Computed values

According to DFT-PBEsol, NbW3 in P4/mmm has a conventional cell volume (Z = 1) of 64.25 Å³.
At the DFT-r2SCAN level, HfTaNb4N6 in Pm shows a conventional cell volume of 129.5 Å³, a number of atoms in the cell of 12 and a volume per atom of 10.79 Å³.
According to DFT-PBE, PdI5Cl in Ima2 has a conventional cell volume (28 atoms) of 3561 Å³ and a volume per atom of 127.2 Å³.
According to MS0, AgScSe$_{2}$ in P$\bar{4}$2$_{1}$m, #113 has a conventional cell volume of 175.8 Å³ and a number of atoms in the cell of 8.
At the DFT-PBEsol level, gold(III) phosphate (AuPO$_{4}$) in C2/c, #15 shows a conventional cell volume of 348.0 Å³ and a number of atoms in the cell of 24.
At the DFT-HSE06 level, ZnSnSb2 in I-42d shows a conventional cell volume (16 atoms) of 506.5 Å³.
At the DFT-PBEsol level, FeCo3Pt2 in P2/m shows a conventional cell volume (6 atoms) of 73.85 Å³.
At the DFT-PBEsol level, BiKCsF$_{6}$ in P3m1, #156 shows a conventional cell volume of 167.0 Å³, a number of formula units Z of 1 and a volume per atom of 18.56 Å³.
According to DFT-r2SCAN, WTi$_{3}$N$_{2}$ in Imm2, #44 has a conventional cell volume of 149.0 Å³ and a number of atoms in the cell of 12.
At the DFT-r2SCAN level, La5C in R-3m shows a conventional cell volume (hexagonal axes, 18 atoms) of 591.4 Å³ and a volume per atom of 32.86 Å³.
At the CAM-B3LYP level, CuUBa$_{2}$O$_{6}$ in I4/mmm, #139 shows a conventional cell volume (20 atoms) of 301.0 Å³.
According to DFT-HSE06, SnAuPd$_{4}$Cu$_{2}$ in Amm2, #38 has a conventional cell volume of 243.1 Å³ and a number of formula units Z of 2.
According to DFT-PBEsol, AlNi$_{2}$Co in P4/mmm, #123 has a conventional cell volume (Z = 1) of 43.69 Å³.
At the r²SCAN+U level, nickel metavanadate (NiV$_{2}$O$_{6}$) in C2/m, #12 shows a conventional cell volume (Z = 2) of 224.6 Å³.
According to SevenNet-0 (machine-learned potential), Sn$_{3}$Y in Fm$\bar{3}$m, #225 has a conventional cell volume of 435.9 Å³ and a number of formula units Z of 4.
At the MACE-MPA-0 (machine-learned potential) level, MgHg2Se3 in C2 (remark: doubtful: it relaxed to a cell whose proportions differ from the given one's by over 8%) shows a conventional cell volume of 342.5 Å³ and a number of atoms in the cell of 12.